First-principles data

## Mn3Pd2 [Pmmm]
r2SCAN+rVV10 results
total spin moment: 0.00 μB per formula unit

## Fe6RhAl [P4/mmm]
r2SCAN results
total spin moment: 17.22 μB per formula unit

## TiNi6Cd [P4/mmm]
N12 results
remark: another spin order may be lower
total spin moment: 0.68 μB per formula unit

## Li2CaO2 [P63/mmc]
r2SCAN results
total spin moment: 0.00 μB per formula unit

## Fe2SnI8 [C2/m]
r2SCAN+U+rVV10 results
total spin moment: 0.00 μB per formula unit

## K4Hg2I3Br5 [P1]
r2SCAN+rVV10 results
total spin moment: 0.00 μB per formula unit

## NiZn2Ta2O8 [C2/c]
PBE+U results
total spin moment: 2.00 μB per formula unit

## CeRh2B2C [I4/mmm]
r2SCAN results
total spin moment: 0.00 μB per formula unit

## K2SrNpBr8 [P2/m]
r2SCAN+rVV10 results
total spin moment: 3.0 μB per formula unit

## NiP2O6 [C2/c]
r2SCAN+U results
total spin moment: 0.00 μB per formula unit

## Sr2MnOsO6 [P4/m]
r2SCAN results
remark: the magnetic order is undecided
total spin moment: 2.0 μB per formula unit

## VNbO4 [Cmmm]
PBEsol results
remark: other calculations of this phase find no net moment
total spin moment: 1.84 μB per formula unit

## V2RhMoO8 [C2/m]
PBE+U results
remark: another spin order may be lower
total spin moment: 3.0 μB per formula unit

## Ga2TaTe5 [P-1]
r2SCAN+rVV10 results
remark: the magnetic order is undecided
total spin moment: 0.23 μB per formula unit

## AgFeSnSe4 [Imma]
HSE06 results
remark: another spin order may be lower
total spin moment: 1.00 μB per formula unit

## Y5Sn3 [P63/mcm]
HSE06 results
total spin moment: 0.00 μB per formula unit

## KLi2Sb [Pmmn]
r2SCAN+rVV10 results
total spin moment: 0.00 μB per formula unit

## VO2(ClO2) [P21]
r2SCAN+rVV10 results
total spin moment: 0.00 μB per formula unit

## Sr5Rh6O18 [Im-3]
r2SCAN results
total spin moment: 0.00 μB per formula unit

## KTiPSe5 [C2/m]
r2SCAN results
total spin moment: 0.00 μB per formula unit

## Cu5Zn2Ga [I4/mmm]
r2SCAN results
total spin moment: 0.00 μB per formula unit

## Ti2ZnB2 [Cmmm]
PBEsol results
total spin moment: 0.00 μB per formula unit

## AgS [R3m]
r2SCAN results
total spin moment: 0.00 μB per formula unit

## MgVO2 [P4/mmm]
r2SCAN+U results
total spin moment: 0.00 μB per formula unit

## BeCN2 [Cmc21]
r2SCAN+rVV10 results
total spin moment: 0.00 μB per formula unit

## quadruple perovskite SrCu3Sn4O12
r2SCAN results
total spin moment: 3.0 μB per formula unit

## ScSnS3 [R-3]
r2SCAN results
total spin moment: 0.00 μB per formula unit

## TiNb2Mo3Co7 [R3m]
PW91 results
remark: another spin order may be lower
total spin moment: 1.23 μB per formula unit

## CoRh6Pt [P4/mmm]
BEEF-vdW results
total spin moment: 0.00 μB per formula unit

## BaYAgTe3 [Cmcm]
r2SCAN+rVV10 results
total spin moment: 0.00 μB per formula unit

## SnNb2O5 [C2/m]
r2SCAN+rVV10 results
remark: the magnetic order is undecided
total spin moment: 0.14 μB per formula unit

## Sr2GdSb2As2 [Fdd2]
PBE+U results
total spin moment: 0.00 μB per formula unit